Calculations on tetragonal Cd$_2$STe in P$\bar{4}$m2 with LDA yield a cell volume V of 114.8 Å³ and a number of formula units Z of 1.
With GGA-PBE, we obtain for orthorhombic caesium bismuthide (Cs$_3$Bi) in Cmcm a unit cell volume (16 atoms) of 1037 Å³.
With LDA, we obtain for WS2 in P63/mmc a conventional cell volume (6 atoms) of 102.1 Å³.
With MACE-MPA-0 (machine-learned potential), we obtain for MnPd5 in Cmmm a unit-cell volume (Z = 2) of 184.3 Å³.
With HSE, we obtain for orthorhombic Ag$_2$GeTe$_2$Se in Cmc2$_1$ a unit cell volume of 710.3 Å³ and a number of formula units Z of 4.
With r²SCAN, we obtain for orthorhombic LaZrNi$_2$ in Amm2 a volume of the unit cell (Z = 2) of 154.6 Å³.
Calculations on Ta4CrRh in P2/m with r²SCAN yield a unit cell volume (6 atoms) of 97.48 Å³.
Calculations on tetragonal La$_2$In$_3$ in P4/mbm with r²SCAN yield a conventional cell volume of 302.9 Å³, a number of atoms in the cell of 10 and a volume per atom of 30.29 Å³.
With r²SCAN, we obtain for CrNiB in Pnma a cell volume (Z = 4) of 112.9 Å³.
With r²SCAN, we obtain for Ta2V3Ir in P63/mmc a volume of the unit cell (Z = 2) of 180.5 Å³.
Calculations on trigonal LiAg$_2$Al$_3$Te$_6$ in P31m with vdW-DF3-opt1 yield a unit-cell volume (Z = 1) of 318.8 Å³.
With r²SCAN, we obtain for trigonal Th$_2$N$_2$Se in P$\bar{3}$m1 a unit-cell volume (Z = 1) of 101.7 Å³.
With r²SCAN, we obtain for antifluorite lithium sulphide a unit cell volume of 184.2 Å³, a number of formula units Z of 4 and a volume per atom of 15.35 Å³.
With GGA-PBEsol, we obtain for tetragonal TaMo$_2$ in I4/mmm a unit cell volume (Z = 2) of 96.17 Å³ and a volume per atom of 16.03 Å³.
With HISS, we obtain for cubic MgHf$_3$As$_4$ in Pm$\bar{3}$m a volume of the conventional unit cell (8 atoms) of 157.8 Å³.
With mBEEF, we obtain for tetragonal K$_2$Li$_2$SeTe in P4mm a cell volume V of 162.0 Å³ and a number of atoms in the cell of 6.
With r²SCAN, we obtain for TiAu in P4/mmm a conventional cell volume (2 atoms) of 33.82 Å³.
With PET-OMAD-S (machine-learned potential), we obtain for orthorhombic Ti$_2$NbMoSi$_4$ in Pmm2 a cell volume of 117.3 Å³ and a number of formula units Z of 1.
Calculations on SnSe3 in P21/m with optB86b-vdW yield a cell volume V of 220.2 Å³ and a number of atoms in the cell of 8.
With GGA-PBEsol, we obtain for half-Heusler HfIrSb a cell volume (Z = 4) of 246.3 Å³ and a volume per atom of 20.52 Å³.
Calculations on K4ThO4 in C2/m with HSE yield a unit cell volume of 379.0 Å³, a number of atoms in the cell of 18 and a volume per atom of 21.06 Å³.
With r²SCAN, we obtain for cubic ZrTl$_6$ in Fm$\bar{3}$m a conventional cell volume of 788.7 Å³, a number of formula units Z of 4 and a volume per atom of 28.17 Å³.
With HSE, we obtain for trigonal MgCd$_3$Zn$_2$S$_6$ in P3m1 a volume of the conventional unit cell (12 atoms) of 278.0 Å³.
With SOGGA, we obtain for AgZnInSe3 in Cm a volume of the unit cell of 303.4 Å³ and a number of formula units Z of 2.
Calculations on hexagonal indium(III) nitride (InN) in P6$_3$/mmc with PBE+D3(BJ) yield a unit cell volume (4 atoms) of 53.17 Å³ and a volume per atom of 13.29 Å³.
With GGA-PBEsol, we obtain for Mg5CuO6 in Cm a conventional cell volume (Z = 2) of 264.8 Å³.
Calculations on monoclinic Ag$_2$InSeS$_2$ in Cc with GGA-PBEsol yield a conventional cell volume of 579.8 Å³ and a number of atoms in the cell of 24.
With r²SCAN, we obtain for natroxalate (disodium oxalate) a cell volume V (Z = 2) of 186.2 Å³.
With r²SCAN, we obtain for B2 YRh in Pm$\bar{3}$m a unit cell volume (2 atoms) of 39.86 Å³ and a volume per atom of 19.93 Å³.
With GGA-PBEsol, we obtain for monoclinic Ge$_2$BiSbTe$_5$ in Cm a volume of the unit cell of 551.6 Å³ and a number of formula units Z of 2.
With r²SCAN, we obtain for orthorhombic Zr$_3$SnN in Cmcm a unit cell volume of 367.4 Å³ and a number of atoms in the cell of 20.
Calculations on tetragonal ZrSnO$_4$ in P$\bar{4}$m2 with GGA-PBE yield a cell volume V (6 atoms) of 70.94 Å³.